Calculations on PtC10N2H10Cl4 [C2/m] with r2SCAN+rVV10 yield an electrons per atom (filled shells, N 2p) of 3.0, a band centre from the valence band top (filled shells, N 2p) of -7.46 eV, an electrons per atom (filled shells, H 1s) of 0.6, a band centre from the valence band top (filled shells, H 1s) of -7.28 eV, an electrons per atom (filled shells, Pt 5d) of 8.6 and a band centre from the valence band top (filled shells, Pt 5d) of -1.47 eV.
Calculations on KOCN [R3m, no. 160] with r²SCAN yield an electrons per atom (filled shells, N 2p) of 3.9 and a band centre from the valence band top (filled shells, N 2p) of -1.52 eV.
Calculations on CaZr₄Ru₅ [P4/mmm, no. 123] with r²SCAN yield an electrons per atom (filled shells, Zr 4d) of 2.9, a band centre from the Fermi level (filled shells, Zr 4d) of -2.59 eV, an electrons per atom (filled shells, Ru 4d) of 7.5 and a band centre from the Fermi level (filled shells, Ru 4d) of -2.17 eV.
Calculations on CeFe₂F₈ [Cm, no. 8] with r2SCAN+U yield an electrons per atom (filled shells, F 2p) of 5.6 and a band centre from the valence band top (filled shells, F 2p) of -5.58 eV.